Calculated properties

r2SCAN+U run on Li2NiCl4 (lithium nickel chloride) (Cmmm, #65) finished: separation of the two highest valence bands in the VBM spin channel = 0.03 eV
DFT-r2SCAN run on NaO3 (sodium oxide) (Imm2, #44) finished: separation of the two highest valence bands in the VBM spin channel = 0.81 eV
r2SCAN+rVV10 run on ZrVAt6 (P-31m, #162) finished: separation of the two highest valence bands in the VBM spin channel = 0.00 eV
r2SCAN+U run on CsFe(CO3)2 (R-3, #148) finished: separation of the two highest valence bands in the VBM spin channel = 0.04 eV